With r2SCAN + SOC, we obtain for NbS4 (C2/c, monoclinic) (remark: The undoped crystal's own electrons and holes change the coefficient by 10 μV/K or more up to 10¹⁸ per cm³ at 900 K, and the second set's often at heavier doping and lower temperature too. Those values hang on the gap, and on giving electrons and holes the same relaxation time. r2SCAN usually makes a gap too narrow) a undoped conductivity over relaxation time (600 K) of 0.00033 ×10¹⁸ per Ω m s and a undoped conductivity over relaxation time (900 K) of 0.020 ×10¹⁸ per Ω m s.